First-principles data

According to r²SCAN+rVV10, Ag2MnGeSe4 [Pmn21] has a main component V$_{zz}$ of the EFG tensor at Ag of -5.00 ×10²¹ V/m², a η$_Q$(Ag) of 0.64, a main component V$_{zz}$ of the EFG tensor at Mn of 1.54 ×10²¹ V/m², a η$_Q$(Mn) of 0.18, a magnitude of C$_Q$(Mn) of 12.3 MHz and a highest-frequency Mn NQR line of 3.66 MHz.
At the DFT (r2SCAN) level, hexagonal NdMn$_6$Ge$_6$ [P6/mmm] shows a main component V$_{zz}$ of the EFG tensor at Mn of -3.77 ×10²¹ V/m², a η$_Q$(Mn) of 0.70, a magnitude of C$_Q$(Mn) of 30.1 MHz and a highest-frequency Mn NQR line of 8.37 MHz.
At the r²SCAN+U level, tetragonal cobalt niobate [P4$_2$/mnm] shows a main component V$_{zz}$ of the EFG tensor at Co of -9.03 ×10²¹ V/m², a η$_Q$(Co) of 0.23, a magnitude of C$_Q$(Co) of 91.7 MHz, a highest-frequency Co NQR line of 19.5 MHz, a main component V$_{zz}$ of the EFG tensor at Nb of 2.60 ×10²¹ V/m² and a η$_Q$(Nb) of 0.62.
At the r²SCAN+rVV10 level, monoclinic C$_6$H$_{18}$I$_2$N$_2$ [P2$_1$/c] shows a main component V$_{zz}$ of the EFG tensor at N of 1.27 ×10²¹ V/m², a η$_Q$(N) of 0.32, a magnitude of C$_Q$(N) of 0.629 MHz, a highest-frequency N NQR line of 0.522 MHz, a main component V$_{zz}$ of the EFG tensor at I of -8.21 ×10²¹ V/m² and a η$_Q$(I) of 0.44.